Computed values

Formula  Space group  System  Theory  Remark  Result
InGaZnO4  P2/m  N on O's site next to Zn on Ga's site, an ordered alloy  PBE0  N_O–Zn_Ga(+3) may not be converged; the host may rearrange around N_O–Zn_Ga(+2)  transition level above valence band (+3/+2) 1.80 eV
pyrite-type SnO2  Pa-3, no. 205  Sn vacancy defect (Vac(Sn))  HSE  further charges may be stable  transition level above valence band (0/-2) 1.99 eV; transition level below conduction band (0/-2) 0.57 eV; transition level above valence band (-2/-4) 2.19 eV; transition level below conduction band (-2/-4) 0.38 eV
KLi2AsSe4  I-42m, no. 121  Se vacancy defect (Vac(Se))  r2SCAN+rVV10 with HSE06 band edges  further charges may be stable  transition level above valence band (+1/0) 0.35 eV; transition level below conduction band (+1/0) 1.44 eV
yttrium aluminum garnet (Y3Al5O12)  -  interstitial Al (Al(i))  DD-RSH-CAM  further charges may be stable  transition level above valence band (+3/+2) 6.50 eV; transition level below conduction band (+3/+2) 1.65 eV; transition level above valence band (+2/+1) 6.61 eV; transition level below conduction band (+2/+1) 1.53 eV
15R-SiC  R3m  Si on C's site, site 3a at 0 0 0.05  HSE  -  transition level above valence band (+1/0) 0.37 eV; transition level below conduction band (+1/0) 2.49 eV
hexagonal La2O3  P-3m1  Hf on La's site  PBE0  -  transition level above valence band (+1/-1) 5.29 eV
Ca4P6O19  P-1, no. 2  F substitutional on O (F(O)), Wyckoff 2i, at 0.18 0.97 0.44 in direct coordinates  r2SCAN with HSE06 band edges  -  transition level above valence band (+1/-1) 4.49 eV; transition level below conduction band (+1/-1) 2.95 eV
ferroelectric orthorhombic HfO2  -  Y–Y defect pair (Y(Hf)–Y(Hf))  HSE  -  transition level above valence band (0/-2) 0.81 eV; transition level below conduction band (0/-2) 5.28 eV
ZnSiAsP  I2_12_12_1, no. 24  Si vacancy defect (Vac(Si))  HSE  further charges may be stable  transition level above valence band (+2/+1) 0.31 eV; transition level below conduction band (+2/+1) 1.50 eV; transition level above valence band (+1/0) 0.49 eV; transition level below conduction band (+1/0) 1.32 eV; transition level above valence band (0/-2) 1.49 eV; transition level below conduction band (0/-2) 0.32 eV
Sr7GeN6  Pbcn, no. 60  Sb substitutional on Ge (Sb(Ge))  r2SCAN with HSE06 band edges  -  transition level above valence band (+1/0) 2.14 eV; transition level below conduction band (+1/0) 0.01 eV
Zn5Te4S  Imm2, no. 44  Te on the Zn site (Te(Zn)), 2a site at (0, 0, 0)  HSE  -  transition level above valence band (+1/0) 0.13 eV; transition level below conduction band (+1/0) 1.84 eV; transition level above valence band (0/-1) 1.39 eV; transition level below conduction band (0/-1) 0.57 eV; transition level above valence band (-1/-2) 1.41 eV; transition level below conduction band (-1/-2) 0.56 eV
WS2  P-6m2, no. 187  H interstitial defect (H(i))  HSE  -  transition level above valence band (+1/0) 1.25 eV; transition level below conduction band (+1/0) 0.44 eV; transition level above valence band (0/-1) 1.62 eV; transition level below conduction band (0/-1) 0.06 eV
NaZnPO4  P2_1/c, no. 14  Cl substitutional on O (Cl(O)), 4e (0.31, 0.64, 0.09)  r2SCAN with HSE06 band edges  -  transition level above valence band (+1/-1) 3.70 eV; transition level below conduction band (+1/-1) 2.17 eV
Cu2CdSnTeSe3  Cm, no. 8  N substitutional on Te (N(Te))  HSE  -  transition level above valence band (0/-1) 0.04 eV; transition level below conduction band (0/-1) 0.56 eV
CdZn3Se4  Amm2, no. 38  N substitutional on Se (N(Se)), at (0.5, 0, 0.86) on the 2b Wyckoff position  r2SCAN+rVV10 with HSE06 band edges  further charges may be stable  transition level above valence band (0/-1) 0.07 eV; transition level below conduction band (0/-1) 1.96 eV
SnPO3F  P21/c  S on F's site  DD-RSH-CAM  -  transition level above valence band (+1/-1) 2.24 eV; transition level below conduction band (+1/-1) 3.65 eV
MgCd2Te3  Cc, no. 9  Li substitutional on Mg (Li(Mg))  DD-RSH-CAM  further charges may be stable  transition level above valence band (+1/-1) 0.37 eV; transition level below conduction band (+1/-1) 2.27 eV
α-Si3N4  -  interstitial Si (Si(i))  r2SCAN with HSE06 band edges  -  transition level above valence band (+3/+2) 0.44 eV; transition level below conduction band (+3/+2) 5.69 eV; transition level above valence band (+2/+1) 2.84 eV; transition level below conduction band (+2/+1) 3.29 eV; transition level above valence band (+1/0) 3.65 eV; transition level above valence band (0/-1) 4.16 eV
O0.6364La0.1818Hf0.1818 glass  -  Pb substitutional on Hf (Pb(Hf)), mean of the individual site values  HSE  this method failed its lab check; a learned potential made the glass; the carrier often lies away from the defect  transition level above valence band (+1/0) 0.74 eV; transition level below conduction band (+1/0) 4.59 eV
monoclinic ZrO2  P2_1/c, no. 14  Mg–Mg defect pair (Mg(Zr)–Mg(Zr))  r²SCAN  the host may rearrange around Mg_Zr–Mg_Zr(-1)  transition level above valence band (-1/-2) 0.84 eV
Tm4O4(BO3)Cl  P2_1/c, no. 14  Cl vacancy defect (Vac(Cl))  DD-RSH-CAM  further charges may be stable; 4f levels left out  transition level above valence band (+1/0) 5.87 eV; transition level below conduction band (+1/0) 2.21 eV; transition level above valence band (0/-1) 6.65 eV; transition level below conduction band (0/-1) 1.43 eV
CuAlTeSe  Cc, no. 9  Fe substitutional on Cu (Fe(Cu))  r2SCAN with HSE06 band edges  -  transition level above valence band (+1/0) 0.92 eV; transition level below conduction band (+1/0) 1.24 eV
LiBeN2H5F4  Pna21  F vacancy, site 4a at -0.0 0.86 0.48  DD-RSH-CAM  -  transition level above valence band (+2/+1) 0.52 eV; transition level below conduction band (+2/+1) 10.66 eV
Ca3WO6  R-3, no. 148  interstitial O (O(i))  r2SCAN with HSE06 band edges  further charges may be stable  transition level above valence band (+1/0) 1.46 eV; transition level below conduction band (+1/0) 3.42 eV; transition level above valence band (0/-2) 3.06 eV; transition level below conduction band (0/-2) 1.82 eV